crystal  symmetry  case  functional  remark  magnetic moment [Bohr magnetons per atom]
MgZn₂In₃Al₄SnSbN₁₂  No. 1  -  DFT (r2SCAN)  -  0.00
Sr₂AlSn₃  No. 160  -  DFT (r2SCAN)  -  0.00
Mn2Pt3Cu  P4/mmm  -  DFT (r2SCAN)  -  0.00
Fe₆Ni₅Ga  No. 71  -  DFT (r2SCAN)  -  1.67
Pu₂O₃(0001) surface  No. 164  11.7 Å thick layer  LDA+U  -  2.00
LuIn3O6  R-3  -  DFT (r2SCAN)  -  0.00
La7As5Te  Cmcm  -  r2SCAN+rVV10  -  0.07
Al₂BiSb  No. 3  -  r2SCAN+rVV10  -  0.00
LiCu2O2  Pnma  -  DFT (r2SCAN)  -  0.00
Sc₂Cu₂Ga  No. 71  -  DFT (r2SCAN)  -  0.12
Eu₂VO₄(SO₄)  No. 119  -  DFT (r2SCAN)  -  0.00
Li₂TcF₆  No. 136  -  DFT (r2SCAN)  the magnetic order is undecided  0.00
Zn₃BeSe₄  No. 215  -  DFT (r2SCAN)  -  0.00
LuScTi4Co6  I4/mmm  at 5 GPa  rVV10  -  0.32
V₆InGa  No. 200  -  DFT (r2SCAN)  -  0.00
Y₅Zn₂Bi  No. 140  -  DFT (r2SCAN)  -  0.04
Y15Bi16NiO48  P1  -  DFT (r2SCAN)  the magnetic order is undecided  0.04
VSe₂  No. 160  -  rVV10  -  0.31
GeAs₂Se₅  No. 14  -  r2SCAN+rVV10  -  0.00
CsMnPO₃F₃  No. 4  -  r2SCAN+U  -  0.00
MnCoPt₆  No. 123  -  DFT (r2SCAN)  -  0.00
Ca3GeSe4  P4/mmm  -  r2SCAN+rVV10  -  0.00
wurtzite-stannite Cu₂MgSiS₄  -  -  hybrid DFT (HSE06)  -  0.00
Hg2CdTe2S  Cmc21  -  r2SCAN+rVV10  -  0.00
BaSrAlRuO₆  No. 216  -  hybrid DFT (HSE06)  -  0.00
NdScAs  No. 139  -  r2SCAN+SOC  -  1.64
TiMnRuSn  No. 119  -  DFT (r2SCAN)  -  0.00
Na₁₇Ba₁₄CaN₆  No. 2  -  DFT (r2SCAN)  -  0.03
Sc₁₁Cu₄Zn₉  No. 65  -  DFT (r2SCAN)  -  0.00
MgGeAs2  I-42d  -  HSEsol  -  0.00
Sr₂Cu₇O₉  No. 10  -  hybrid DFT (HSE06)  -  0.00
VNiSi  No. 189  -  DFT (r2SCAN)  -  0.00